DFT results

Formula  Space group  Theory  Result
MoBaRbF₆  P-31c, No. 163  r2SCAN+U  shortest Mo–F bond length 2.07 Å; shortest Ba–F bond length 2.63 Å; shortest Rb–F bond length 2.75 Å
ZnMoHf₂  P4/mmm, No. 123  r²SCAN  shortest Hf–Mo bond length 2.84 Å; shortest Hf–Zn bond length 2.90 Å
PuK₂F₆  Immm, No. 71  r²SCAN  shortest Pu–F bond length 2.20 Å; shortest K–F bond length 2.65 Å
LaCa₁₄Ba  P4/mmm, No. 123  r²SCAN  minimum Ca–Ca interatomic distance 3.84 Å; shortest Ca–La bond length 3.87 Å; shortest Ba–Ca bond length 3.98 Å
TlAgPuBr6  P-31c  r2SCAN+rVV10  shortest Pu–Br bond length 2.77 Å; shortest Ag–Br bond length 2.86 Å; shortest Tl–Br bond length 3.21 Å
ThAuRbS₃  Cmcm, No. 63  r2SCAN+rVV10  shortest Au–S bond length 2.44 Å; shortest Th–S bond length 2.80 Å; shortest Rb–S bond length 3.31 Å
MgMn3Pd6  P-1  r²SCAN  shortest Mn–Pd bond length 2.63 Å; shortest Mg–Pd bond length 2.68 Å; minimum Pd–Pd interatomic distance 2.72 Å
K2NbBr4Cl2  C2/m  r2SCAN+rVV10  shortest Nb–Cl bond length 2.37 Å; shortest Nb–Br bond length 2.60 Å; shortest K–Cl bond length 3.24 Å